Computed values

InBiTa2O8 (P-1), +1.6% (001) biaxial strain by r2SCAN → strain energy per atom 4.992 meV atom⁻¹, mean in-plane normal stress in the tension-positive convention 3.793 GPa
KNiInF6 (P-31c) by r2SCAN+U → principal EFG component V_zz at the K site -1.21 ×10²¹ V/m², asymmetry parameter η of the K EFG tensor 0.00, magnitude of e²qQ/h at the K site 1.76 MHz, highest ν_NQR(K) 0.882 MHz, principal EFG component V_zz at the In site 4.63 ×10²¹ V/m², asymmetry parameter η of the In EFG tensor 0.00
Ba2Pt4ZnSb3 (P-4m2) by r2SCAN → mean Bader effective charge Q_B of Ba 1.31 e, mean Bader effective charge Q_B of Pt -1.00 e, mean Bader effective charge Q_B of Zn 0.42 e, mean Bader effective charge Q_B of Sb 0.32 e
ordered TcAs1.5P2.5 (P1), cell parameters taken from Mn2As3P5 by r2SCAN → frequency of the lowest Γ-point optical mode (negative values denote imaginary frequencies) 122.9 cm-1